DFT results

Calculations on TaLi7O6 in R3 with PET-MAD-S 1.6+D3(BJ) (machine-learned potential) yield a cell volume (hexagonal axes) of 376.9 Å³ and a number of formula units Z of 3.
With SevenNet-l3i5 (machine-learned potential), we obtain for Li3Lu3ZnAg2 in P-6 a cell volume of 185.5 Å³, a number of atoms in the cell of 9 and a volume per atom of 20.61 Å³.